Calculations on BiAl4Sn3P4S20Br in P1 with HSE06 with spin-orbit coupling yield an E<sub>g</sub> (HSE06+SOC) of 1.36 eV, a valence-band-edge spin splitting calculated with HSE06 of 0.000 meV, a coefficient of the k-linear term in the valence-band-edge spin splitting calculated with HSE06 of 0.08 eV Å, a Rashba character of the spin texture around the valence band maximum in HSE06 of 95 %, a proportion of spin along one axis at the top of the valence band (HSE06 functional) of 62 % and a HSE06 overall share of valence-band-edge spins along a single axis of 62 %.